First-principles data

Formula	Symmetry	System	Method	Remark	Result
K$_{2}$Pb$_{2}$TeS$_{2}$	No. 12	-	r2SCAN+rVV10	-	electron density of states mass 0.59 m_e; effective density of conduction states at 300 K 1.1e+19 per cm³; distance to the next conduction band 0.45 eV; hole mass 0.86 m_e; hole density of states mass 2.2 m_e; effective density of valence states at 300 K 8.1e+19 per cm³
LN-type zinc tin trioxide	-	-	r²SCAN	-	density 6.86 g/cm³; energy above competing phases 32 meV/atom; cohesive energy 4.39 eV/atom
VSnS4	P2/c	sheet, 1 layer	rVV10	-	cleavage energy 0.4 J/m²
CuAu$_{2}$TaSe$_{4}$	No. 111	-	r²SCAN	-	theoretical band gap 0.8 eV
Mg$_{3}$MoN$_{4}$	No. 31	$\mathrm{V_{Mo}}$ defect	r2SCAN with HSE06 band edges	further charges may be stable	transition level above valence band (0/-1) 3.29 eV; transition level below conduction band (0/-1) 0.96 eV; transition level above valence band (-1/-2) 3.76 eV; transition level below conduction band (-1/-2) 0.50 eV
Y6IrSe12	R-3	-	MACE-MPA-0 (machine-learned potential)	-	elastic constant C11 61.47 GPa; elastic constant C12 44.10 GPa; elastic constant C13 33.21 GPa; elastic constant C33 52.69 GPa; elastic constant C44 9.01 GPa
C$_{30}$H$_{28}$N$_{2}$O$_{14}$Zn$_{3}$	No. 2	-	r2SCAN+rVV10 shifted to the HSE06 gap	-	onset of direct absorption at 1 per μm 3.69 eV; theoretical onset above band gap 0.16 eV; onset of direct absorption at 10 per μm 4.39 eV; direct absorption at 589 nm 0.00 per μm; efficiency of an ideal solar cell 0.5 μm thick by direct absorption 0.4 %
C$_{7}$Cl$_{5}$N	No. 7	-	HSE06+D3	-	volume 20 Å³ per atom
MgMn$_{2}$(PO$_{4}$)$_{2}$F$_{2}$	No. 1	-	r2SCAN+U	-	magnetisation 0.54 T
Hf$_{2}$VO$_{6}$	No. 136	-	r2SCAN+U	-	shear modulus 112 GPa; Young's modulus 289 GPa
ScInS3	P21/m	sheet, 1 layer	HSE06+D3	-	surface ionization energy 7.1 eV
HfPd$_{2}$Zn	No. 59	-	r²SCAN	-	interband ε2 (3 eV) 13; interband ε2 (5 eV) 11